Simulation summary

compound & symmetry & system & method & remark & result \\
\hline
La$_2$Cu$_2$O$_5$ & P4$_2$/m, no. 84 & evaluated at temperature T = 300 K & DFT-r2SCAN & - & phonon frequency below which 50% of the heat is carried for a grain size of 100 nm 71 cm⁻¹; phonon frequency below which 90% of the heat is carried for a grain size of 100 nm 304 cm⁻¹ \\
CaPdAl & Pnma, no. 62 & - & DFT-r2SCAN & - & distance between the nearest palladium and aluminum atoms 2.57 Å; distance between the nearest calcium and palladium atoms 2.98 Å \\
Ga$_2$Al$_2$As$_2$O$_9$ & Pbam, no. 55 & evaluated at temperature T = 300 K & DFT-r2SCAN & - & c-axis phonon thermal conductivity k$_{ph}$ 8.8 W/(m K) \\
amorphous 39.9Al$_2$O$_3$–51.7ZnO–8.4SiO$_2$ (mol%) & - & - & r2SCAN+rVV10 & a learned potential made the glass & mass density ρ$_m$ 3.85 g/cm^3 \\